DFT results

r²SCAN+rVV10 predicts that a self-trapped electron polaron in ottemannite tin sesquisulfide (remark: no self-trapped carrier was found) has a self-trapping energy of 0.00 eV.
DFT (r2SCAN) predicts that a self-trapped hole in LiN3 (C2/m) has a self-trapping energy of 0.56 eV, an energy level above the valence band maximum of 1.48 eV, an energy cost of the lattice distortion of 0.92 eV and a hopping barrier of 0.05 eV.
r²SCAN+rVV10 gives a self-trapped electron polaron in monoclinic CsAgHfTe₃ (P2₁/m) (remark: no self-trapped carrier was found) a self-trapping energy of 0.00 eV.
r²SCAN+rVV10 gives hole self-trapping in monoclinic C₁₂H₁₈Al₂Cl₆S₂ (C2/c) a self-trapping energy of 0.25 eV, an energy level above the valence band maximum of 0.55 eV and an energy cost of the lattice distortion of 0.30 eV.
r²SCAN+rVV10 gives a self-trapped electron polaron in 2H-molybdenum diselenide (remark: The perfect crystal gains by a distortion that a defect or a carrier set off in another calculation, so it is probably unstable at 0 K, and these numbers are for the undistorted form; no self-trapped carrier was found) a self-trapping energy of 0.00 eV.
DFT (r2SCAN) predicts that a self-trapped hole in YAl7N8 (Cm) has a self-trapping energy of 0.49 eV, an energy level above the valence band maximum of 1.22 eV and an energy cost of the lattice distortion of 0.73 eV.
DFT (r2SCAN) predicts that hole self-trapping in half-Heusler TaCoSn (F4̄3m) (remark: no self-trapped carrier was found) has a self-trapping energy of 0.00 eV.
DFT (r2SCAN) gives a self-trapped electron polaron in anatase titanium dioxide (I4₁/amd) (remark: no self-trapped carrier was found) a self-trapping energy of 0.00 eV.
DFT (r2SCAN) predicts that a self-trapped electron in BaAu2P4 (Fddd) (remark: no self-trapped carrier was found) has a self-trapping energy of 0.00 eV.
DFT (r2SCAN) gives a self-trapped hole in rutile GeO2 (P42/mnm) a self-trapping energy of 0.02 eV, an energy level above the valence band maximum of 0.70 eV and an energy cost of the lattice distortion of 0.68 eV.
r²SCAN+rVV10 gives a self-trapped electron in Ba3Sn2P4 (P21/c) (remark: no self-trapped carrier was found) a self-trapping energy of 0.00 eV.
r²SCAN+rVV10 gives hole self-trapping in tetragonal BaAgTeF (P4/nmm) (remark: no self-trapped carrier was found) a self-trapping energy of 0.00 eV.
r²SCAN+rVV10 predicts that a self-trapped hole in Mg4Te3S (Pmn21) has a self-trapping energy of 0.10 eV, an energy level above the valence band maximum of 0.67 eV and an energy cost of the lattice distortion of 0.57 eV.
DFT (r2SCAN) predicts that a self-trapped electron polaron in orthorhombic Mg₂GeSe₄ (Pnma) (remark: no self-trapped carrier was found) has a self-trapping energy of 0.00 eV.
DFT (r2SCAN) gives hole self-trapping in monoclinic BaMoO₃(SeO₃) (P2₁/c) a self-trapping energy of 0.75 eV, an energy level above the valence band maximum of 2.06 eV and an energy cost of the lattice distortion of 1.31 eV.
DFT (r2SCAN) gives a self-trapped hole in CsNbB2O6 (Pmn21) a self-trapping energy of 0.85 eV, an energy level above the valence band maximum of 2.51 eV, an energy cost of the lattice distortion of 1.66 eV and a hopping barrier of 0.39 eV.